Computed values

Q: What does r2SCAN give for brownmillerite Sr2In2O5 (space group Ima2) (+0.8% uniaxial strain parallel to [100])?
A: The lowest zone-centre optic mode frequency (negative when imaginary) is 67.65 cm⁻¹, the average ε∞ is 3.861 and the orientationally averaged refractive index in the long-wavelength limit is 1.965.

Q: What does SevenNet-0 (machine-learned potential) give for AgZnVO4 (silver zinc vanadium oxide) (space group I-4) (+0.8% (100) biaxial strain)?
A: The lowest zone-centre optic mode frequency (negative when imaginary) is 51.15 cm⁻¹.

Task: estimate the PET-OMAD-S+D3(BJ) (machine-learned potential) result for ordered InAs0.8Sb0.2 (space group I-4m2) (+2.4% uniaxial strain parallel to [001]).
Answer: lowest zone-centre optic mode frequency (negative when imaginary) 34.31 cm⁻¹

Task: estimate the r2SCAN result for RuCoPbO6 (space group P312).
Answer: lowest zone-centre optic mode frequency (negative when imaginary) 87.10 cm⁻¹

Task: estimate the MACE-MPA-0 (machine-learned potential) result for Sc2PbTiO6 (scandium lead titanium oxide) (space group R3).
Answer: lowest zone-centre optic mode frequency (negative when imaginary) 74.22 cm⁻¹

Q: What does MACE-MPA-0 (machine-learned potential) give for Ta4Au (space group Fmmm)?
A: The lowest zone-centre optic mode frequency (negative when imaginary) is 41.39 cm⁻¹.

Q: What does HSE06 give for orthorhombic platinum monosilicide (space group Pnma) (+3% biaxial strain in (100), no Poisson relaxation)?
A: The lowest zone-centre optic mode frequency (negative when imaginary) is -32.18 cm⁻¹.

Task: estimate the PBEsol result for ZnPb2SnTe4 (space group P2/m).
Answer: lowest zone-centre optic mode frequency (negative when imaginary) -27.16 cm⁻¹